Computed values

tetragonal Sc5Si2Te [I4/mcm, #140], (001) face, top layer Te, then 2 Sc by DFT (r2SCAN) -> vacuum work function 3.82 eV
cubic Sr3PbO4 [Pm-3m, #221] by SevenNet-0 (machine-learned potential) -> bulk modulus B 74 GPa
monoclinic Pa2Pu2S7 [Cm, #8] by DFT (r2SCAN) -> mean Bader atomic volume of protactinium 19.0 Å³, mean Bader atomic volume of plutonium 20.0 Å³, mean Bader atomic volume of sulfur 23.5 Å³
PmPo [Fm-3m] by r2SCAN+rVV10 -> bulk modulus B 59 GPa